Formula & Space group & System & Theory & Remark & Result \\
\hline
monoclinic TiSe (titanium monoselenide) & #11 & - & r2SCAN+rVV10 & - & permittivity at 633 nm (ε1) -0.10; permittivity at 633 nm (ε2) 14 \\
MgMn2(PO4)2 & Amm2 & - & r2SCAN+U & - & Neel temperature 16 K; mean field temperature 73 K; Curie Weiss temperature -83 K \\
I-42d copper indium sulfide (110)/F-43m SiGe(110) stack & - & - & r2SCAN+rVV10 & not checked against measurements & conduction offset (film less substrate) -0.86 eV \\
tetragonal La4FeRu3As4O4 & #111 & - & HSE06 & - & computed band gap 0.0 eV \\
C7H10F6O3 & P21 & - & r2SCAN+rVV10 & - & bulk over shear modulus 2.37; longitudinal sound speed 3.27 km/s; transverse sound speed 1.70 km/s; mean sound speed 1.90 km/s; Debye temperature 272 K; minimum lattice thermal conductivity 0.86 W/(m K) \\
NiZrO3 & R-3 & +1.5% biaxial strain in the (10-10) plane, other dimensions held & HSE06 & - & largest spin moment on one atom 1.764 μB; energy relative to the unstrained cell 5.767 meV/atom; mean in-plane stress, positive in tension 5.227 GPa \\
rhombohedral TaWMoAs3 & #146 & - & r2SCAN+D3(BJ)-ATM & - & volume 16 Å³ per atom \\
Hf5VSi4 & P4/m & - & r2SCAN & - & resistivity times mean free path along worst axis 33.6 ×10⁻¹⁶ Ω m² \\